DFT results

GGA-PBEsol gives TiV4W in F-43m a cell volume of 335.8 Å³, a number of formula units Z of 4 and a volume per atom of 13.99 Å³.
HSE gives trigonal RbBe2F5 in P321, No. 150 a volume of the unit cell of 121.6 Å³ and a number of formula units Z of 1.
SevenNet-0 (machine-learned potential) gives orthorhombic Pt2Si in Pnma, No. 62 a cell volume of 182.0 Å³, a number of formula units Z of 4 and a volume per atom of 15.16 Å³.
GGA-PBEsol gives orthorhombic In3GaP3Sb in Pmm2, No. 25 a volume of the conventional unit cell (8 atoms) of 207.5 Å³.